We ran r²SCAN+rVV10 on KI(100)/MgTe2(100) and found that its work of interfacial separation is 0.290 J m-2, its smallest cross-interface atomic separation is 3.44 Å and its interfacial dipole energy is -0.832 eV.

When Ag2InGaS4 in I-4, no. 82 is calculated with r²SCAN+SOC, the valence-band spin splitting is 4 meV, the valence-band spin-splitting strength αv is 0.10 eV Å and the conduction band spin-splitting energy is 0.00 meV.

When Ru2CoAl3 in Cmmm is calculated with HISS, the lowest Γ-point phonon frequency excluding acoustic modes (imaginary reported as negative) is 153.8 cm⁻¹.

When RbPbIrH6 in P3m1 is calculated with rSCAN, the calculated bandgap energy is 2.2 eV.

We ran LDA on β-iron disilicide ((010) biaxial strain, ε = -1%) and found that its calculated bandgap energy is 0.8 eV. In the lab, unstrained FeSi2 (Cmce) shows a band gap of 0.88 eV (thermal gap, extrapolated to 0 K, intrinsic resistivity).

We ran r2SCAN on the TiIrSn(111) surface in F-43m, no. 216 and found that its surface energy per unit area is 1.5 J m-2.

When NbNi4Al in C2/m is calculated with r2SCAN, the minimum niobium–nickel bond distance d_min is 2.51 Å, the Ni–Ni nearest-neighbor distance is 2.51 Å and the minimum nickel–aluminum bond distance d_min is 2.52 Å.

When CsNpVBr6 in P312, no. 149 is calculated with r²SCAN+U+rVV10, the minimum vanadium–bromine bond distance d_min is 2.66 Å, the minimum neptunium–bromine bond distance d_min is 2.89 Å and the minimum cesium–bromine bond distance d_min is 3.56 Å.

We ran PET-OMat-S (machine-learned potential) on MoNbV4 in F-43m, no. 216 and found that its mean atomic volume is 15 Å3/atom.

When electrons in Ba8SrB6N12 in Pm-3m, no. 221 is calculated with HSE06+SOC, the S at carrier concentration 1e+18 cm⁻³ and T = 900 K is -607 uV/K, the S at carrier concentration 1e+19 cm⁻³ and T = 900 K is -412 uV/K, the S at carrier concentration 1e+20 cm⁻³ and T = 900 K is -241 uV/K and the S at carrier concentration 1e+21 cm⁻³ and T = 900 K is -123 uV/K.

When the LaAgInGa(110) surface in F-43m, no. 216 (7.5 Å slab) is calculated with HSE12+SOC (remark: doubtful: it includes the strain energy of another functional's geometry), the surface energy per unit area is 0.8 J m-2.

When Y3InGe2 in Pnma, no. 62 is calculated with r2SCAN, the mean atomic volume is 25 Å3/atom.

We ran r²SCAN+rVV10 on C12H10Br3N2Sb in P-1, no. 2 and found that its effective hole mass along a direction 3 degrees from the crystallographic b axis is 4.0 m₀, its hole effective mass at 9 degrees from the direction perpendicular to the ab plane is 8.4 m₀ and its effective mass of holes at 13° to the bc-plane normal is 39 m₀.

We ran r²SCAN+U on Li3Co3MnO8 in C2/m, no. 12 and found that its effective mass of electrons is 3.00 m₀.

We ran r²SCAN+U+rVV10 on MnCr2O8 in P-3, no. 147 and found that its F_vib including zero-point energy at 50 K is 81 meV/atom, its F_vib including zero-point energy at 100 K is 80 meV/atom, its F_vib including zero-point energy at 200 K is 72 meV/atom, its F_vib including zero-point energy at 298 K is 57 meV/atom, its F_vib including zero-point energy at 600 K is -22 meV/atom and its F_vib including zero-point energy at 1000 K is -179 meV/atom.

We ran r²SCAN with HSE06's shift on amorphous Ge0.1Si0.28Te0.62 (remark: a learned potential made the glass) and found that its optical constant n at 1550 nm is 3.286.